Calculated properties

BaTi0.25Hf0.75O3/LaIn0.75Sc0.25O3 heterojunction, coherently strained to (001)-oriented LaIn0.75Sc0.25O3
functional: a dielectric-dependent hybrid + SOC
remark: this method failed a lab check: barrier for electrons
conduction band discontinuity ΔE_c (positive if higher in LaIn0.75Sc0.25O3): 1.135 eV

elpasolite-type FeLiK₂F₆ (#225)
functional: r2SCAN+U shifted to the HSE06 gap
direct optical absorption onset E_onset at 10 μm⁻¹: 6.33 eV
α_direct at λ = 589 nm: 0.00 per μm
ideal PCE at 0.5 μm absorber thickness (direct transitions only): 0.0 %

ZrNb (P4/nmm)
functional: PBEsol+DMFT
maximum dynamically screened moment of a d shell in the paramagnetic state: 0.150 μB
largest instantaneous d-electron local moment: 1.753 μB
quasiparticle mass renormalization: 1.060

C4H2KN3O (P21/c)
functional: r2SCAN+rVV10
hole DOS mass m_dh: 24 m_e
VB effective density of states at room temperature: 3e+21 per cm³
VB1–VB2 splitting: 0.00 eV

trigonal Ti₂CaBa₃O₈ (#164)
functional: HSE06
electronic contribution to the dielectric constant: 3.52
refr. index: 1.88
optical birefringence: 0.099
reflectance in the transparent region below the gap: 0.093
α_el: 25.4 Å³ per formula unit

CaCu4Si3 (P4/mmm)
functional: r2SCAN
G: 51.6 GPa
tensile modulus: 134 GPa
Poisson coefficient: 0.30
ρ: 5.19 g/cm3
bulk modulus (K): 110 GPa
universal anisotropy index A^U: 0.28

V3Pd5 (Cmmm)
functional: r2SCAN
mean V Bader volume: 10.7 Å³
mean Pd Bader volume: 17.0 Å³

rhombohedral BeNiFe₂Sc₄ (#166)
functional: PBEsol
maximum local moment m_max: 1.23 μB
spontaneous magnetization: 0.16 T
absolute value of the spin polarization at E_F: 31 %
min(E_non-FM) − E_FM: 13 meV per magnetic atom

monoclinic GaFeBi₂O₆ (#8)
functional: r2SCAN+U
Fe spin moment magnitude (with SOC): 3.76 μB

monoclinic Cu₃Ca₂Si (#8)
functional: r2SCAN
G: 34.4 GPa
tensile modulus: 87.6 GPa
Poisson coefficient: 0.27
ρ: 4.52 g/cm3
bulk modulus (K): 62.5 GPa
universal anisotropy index A^U: 0.59

titanite-type TaAlCaO₅, antisite aluminum on the tantalum sublattice (Al(Ta))
functional: r2SCAN with HSE06 band edges
transition level ε(−/2−) measured from the VBM: 1.98 eV
transition level ε(−/2−) measured down from the CBM: 3.56 eV

orthorhombic Ga₃PtCa₄ (#25)
functional: PBEsol + SOC
λ_e-ph: 0.40
relative contribution of the three lowest phonon branches to λ: 34 %
superconducting T_c: 0.18 K
anisotropic T_c: 0.46 K
Tc (McMillan): 0.22 K
Allen–Dynes T_c: 0.23 K

rhombohedral InCuO₃ (#160)
functional: PBEsol+DMFT
maximum dynamically screened moment of a d shell in the paramagnetic state: 0.117 μB
largest instantaneous d-electron local moment: 0.906 μB
quasiparticle mass renormalization: 1.234

monoclinic IrCuRbBr₆ (#5)
functional: r2SCAN+rVV10
E above hull: 66 meV atom⁻¹
cohesion energy: 3.08 eV atom⁻¹
ρ: 4.82 g/cm3
ΔE_f with SOC: -0.701 eV atom⁻¹

ZnSe, titanium at the zinc position (Ti(Zn))
functional: HSE06
emission bandwidth at room temperature for hole capture by a center of charge 0: 0.30 eV

V6O5F19 (Cm)
functional: HSE06
calculated VBM–CBM gap: 3.57 eV

cubic Laves phase Pt₂La
functional: HSE06
formation energy from the elements: -1.21 eV atom⁻¹

hexagonal CaAgP(101̄0) on a rhombohedral Bi₂Se₃(0001) substrate
functional: r2SCAN+rVV10
work of separation: 0.75 J/m2
smallest cross-interface atomic separation: 3.10 Å
dipole potential step across the interface: -1.15 eV

B-Ta₂O₅, manganese at the tantalum position (Mn(Ta))
functional: r2SCAN with HSE06 band edges
number of singly occupied orbitals in the +1 charge state: 3
number of singly occupied orbitals in the 0 charge state: 2
number of singly occupied orbitals in the -1 charge state: 3
number of singly occupied orbitals in the -2 charge state: 4
number of singly occupied orbitals in the -3 charge state: 5

Sm3OsO7 (Cmcm)
functional: r2SCAN
remark: 4f levels left out
E above hull: 5 meV atom⁻¹
ρ: 8.42 g/cm3
net magnetisation without the 4f contribution: 0.00 μB per formula unit
ΔE_f with SOC: -2.983 eV atom⁻¹

monoclinic ordered Ga₀.₆₂₅Al₀.₃₇₅P (#6), tin at the phosphorus position (Sn(P)) (site 1 of 8), substituted fraction x = 1/16
functional: r2SCAN
remark: doubtful: the moment doesn't fit the electron count, so bands are partly filled on this k-mesh
calculated widest gap in the density of states around E_F: 0.535 eV
calculated energy separation between the highest filled and lowest empty states: 0.000 eV

monoclinic GaTeF (#6), oxygen at the fluorine position (O(F)), 1a (0.7, 0, 0.79), allowed μ_i giving the lowest defect ΔH_f
functional: r2SCAN+rVV10 with HSE06 band edges
energy of formation for net charge +1 with the electron chemical potential at the VBM: -0.03 eV
energy of formation for net charge 0 with the electron chemical potential at the VBM: 2.31 eV
energy of formation for net charge -1 with the electron chemical potential at the VBM: 3.39 eV

monoclinic Pt₂RhLa₂Ca₂ (#12)
functional: r2SCAN
rhodium electric field gradient (V_zz): -11.9 ×10²¹ V/m²
EFG asymmetry parameter η at the Rh site: 0.18

monoclinic Sr₆SeS₅ (#12), lithium at the strontium position (Li(Sr)), lattice site 8j, frac. coords. 0.25 0.33 0.75, grown under conditions where the defect forms most readily
functional: r2SCAN+rVV10 with HSE06 band edges
midgap formation energy: 0.58 eV

monoclinic HgCd₂MgS₄ (#6), neutral mercury vacancy (V(Hg)), 32-atom simulation cell
functional: r2SCAN
net μ_spin per cell: 1.934 μB
maximum local spin moment: 0.250 μB

SrAg2P4O12 (P4/nbm), at 300 K
functional: r2SCAN
grain-interior phonon thermal conductivity parallel to a at 100 nm grain size: 1.3 W m-1 K-1
lattice thermal conductivity along the b axis within a single 100 nm grain: 1.3 W m-1 K-1
grain-interior phonon thermal conductivity parallel to c at 100 nm grain size: 1.4 W m-1 K-1

tetragonal AlPt₃Ni₁₂ (#123)
functional: r2SCAN
bulk modulus B: 215 GPa

Y3Mg3Pt2Al (P-62m)
functional: r2SCAN
width of the energy range where the principal components of Re ε differ in sign: 0.00 eV
average interband ε₂ between 800 and 2500 nm: 37

rhombohedral AlErO₃ (#167)
functional: r2SCAN
formation energy from the elements: -3.71 eV atom⁻¹

rhombohedral LuTlTe₂ (#166), hydrogen interstitial (Hᵢ)
functional: HSE06
transition level ε(0/−) measured from the VBM: 0.00 eV
transition level ε(0/−) measured down from the CBM: 0.96 eV

monoclinic AcNd₂Rb₃S₆ (#12)
functional: r2SCAN+rVV10
Nd–S nearest-neighbor distance: 2.87 Å
Ac–S nearest-neighbor distance: 2.98 Å
Rb–S nearest-neighbor distance: 3.29 Å

Mg8Sb (I4/mmm)
functional: r2SCAN
L*: 92
CIELAB red-green coordinate a*: 1
b* coordinate in CIELAB colour space: 2
CIELAB chroma: 2